First-principles data

## sodium metaborate (space group R3̄c)
r2SCAN meta-GGA results
bulk modulus K: 54 GPa

## AgCuAl2Se2Te2 (space group C2)
DFT (PBEsol) results
average volume per atom: 25.4 A^3/atom